{"compound": "In2TeSe", "space_group": "P-3m1, trigonal", "method": "BEEF-vdW", "cell volume V [Å³]": 292.3, "number of atoms in the cell": 8}
{"compound": "Cr4PtC2P", "space_group": "Ibam, orthorhombic", "method": "DFT-PBE", "cell volume V (32 atoms) [Å³]": 336.0}
{"compound": "CaRuC", "space_group": "P4/nmm", "method": "DFT-r2SCAN", "cell volume V (6 atoms) [Å³]": 114.5}
{"compound": "LaFeS3", "space_group": "R3m", "method": "MACE-MPA-0 (machine-learned potential)", "cell volume V (hexagonal axes) [Å³]": 307.3, "number of atoms in the cell": 15, "volume per atom [Å³]": 20.49}
{"compound": "PtCo2", "space_group": "Cmcm, orthorhombic", "method": "DFT-r2SCAN", "cell volume V [Å³]": 150.2, "number of atoms in the cell": 12}
{"compound": "zirconium germanate", "space_group": "Cmmm, orthorhombic", "method": "GAM", "cell volume V (Z = 2) [Å³]": 138.5, "volume per atom [Å³]": 11.54}
{"compound": "germanium disulfide", "space_group": "P3_221, trigonal", "method": "MACE-MPA-0+D3(BJ) (machine-learned potential)", "cell volume V (Z = 3) [Å³]": 201.9, "volume per atom [Å³]": 22.43}
{"compound": "Pt4Ni3Sn", "space_group": "I4/mmm, tetragonal", "method": "SevenNet-0 (machine-learned potential)", "cell volume V (16 atoms) [Å³]": 233.5}
{"compound": "GeTiO4", "space_group": "P-421m", "method": "MACE-MPA-0 (machine-learned potential)", "cell volume V (Z = 2) [Å³]": 121.8}
{"compound": "CsTlHfF6", "space_group": "P3m1, trigonal", "method": "DFT-r2SCAN", "cell volume V (Z = 1) [Å³]": 166.0}
{"compound": "W2Si", "space_group": "P-3m1, trigonal", "method": "DFT-r2SCAN", "cell volume V (3 atoms) [Å³]": 44.39}
{"compound": "Ag4ZrTe4", "space_group": "P2/m, monoclinic", "method": "r2SCAN+rVV10", "cell volume V (Z = 1) [Å³]": 238.3}
{"compound": "CaCu2Si2", "space_group": "I4/mmm", "method": "DFT-PBE", "cell volume V (10 atoms) [Å³]": 165.2}
{"compound": "Pb2GeSi", "space_group": "R3m, rhombohedral", "method": "DFT-PBE", "cell volume V (hexagonal axes, 12 atoms) [Å³]": 384.1}
{"compound": "AlSbO4", "space_group": "P3121", "method": "DFT-PBE", "cell volume V (18 atoms) [Å³]": 296.0, "volume per atom [Å³]": 16.44}
{"compound": "Au2CuIn", "space_group": "Pmmm, orthorhombic", "method": "DFT-r2SCAN", "cell volume V (4 atoms) [Å³]": 68.13}
{"compound": "Sn3GeO8", "space_group": "Immm, orthorhombic", "method": "r2SCAN+rVV10", "cell volume V [Å³]": 271.2, "number of formula units Z": 2}
{"compound": "cesium tribromide", "space_group": "R-3m, rhombohedral", "method": "PET-MAD-S 1.6 (machine-learned potential)", "cell volume V (hexagonal axes) [Å³]": 458.9, "number of formula units Z": 3}
{"compound": "Li2SrCrO4", "space_group": "I-42m, tetragonal", "method": "LC-ωPBE", "cell volume V [Å³]": 187.0, "number of atoms in the cell": 16, "volume per atom [Å³]": 11.69}
{"compound": "AlGaZnO4", "space_group": "R3m, rhombohedral", "method": "PBEsol+D3(BJ)", "cell volume V (hexagonal axes) [Å³]": 213.5, "number of formula units Z": 3}
{"compound": "Pb2CdS3", "space_group": "P-3m1, trigonal", "method": "DFT-PBEsol", "cell volume V (6 atoms) [Å³]": 141.5, "volume per atom [Å³]": 23.59}
{"compound": "Ba2HfCrO6", "space_group": "I4/mmm, tetragonal", "method": "PBE+U", "cell volume V (20 atoms) [Å³]": 270.2, "volume per atom [Å³]": 13.51}
{"compound": "Ca2CuAuO4", "space_group": "P4/mmm, tetragonal", "method": "DFT-HSE06", "cell volume V (Z = 1) [Å³]": 110.6}
{"compound": "Sr4LaFe4CrO15", "space_group": "Cm, monoclinic", "method": "r2SCAN+U", "cell volume V (Z = 2) [Å³]": 584.0, "volume per atom [Å³]": 11.68}
{"compound": "iron(III) fluoride", "space_group": "Cmcm, orthorhombic", "method": "r2SCAN+U", "cell volume V [Å³]": 183.0, "number of formula units Z": 4}
{"compound": "monoclinic zirconium dioxide", "space_group": "P2_1/c, monoclinic", "method": "DFT-HSE06", "cell volume V [Å³]": 140.7, "number of formula units Z": 4}
{"compound": "Cu2MgGeO4", "space_group": "C2/c, monoclinic", "method": "DFT-r2SCAN", "cell volume V (32 atoms) [Å³]": 347.2, "volume per atom [Å³]": 10.85}
{"compound": "AgAu3Hg4Se4", "space_group": "P-1", "method": "PET-MAD-S 1.6 (machine-learned potential)", "cell volume V (Z = 1) [Å³]": 322.7}
{"compound": "GaNiO3", "space_group": "R-3, rhombohedral", "method": "DFT-PBEsol", "remark": "not the ground state", "cell volume V (hexagonal axes) [Å³]": 280.5, "number of atoms in the cell": 30}
{"compound": "Ir2AuCu21", "space_group": "P2/m, monoclinic", "method": "DFT-PBEsol", "cell volume V [Å³]": 285.1, "number of atoms in the cell": 24}
{"compound": "CoVO3", "space_group": "Cmcm, orthorhombic", "method": "DFT-PBEsol", "remark": "doubtful", "cell volume V [Å³]": 266.3, "number of atoms in the cell": 20}
{"compound": "Fe4Pd3Pt2", "space_group": "C2/m, monoclinic", "method": "DFT-r2SCAN", "cell volume V [Å³]": 251.3, "number of atoms in the cell": 18}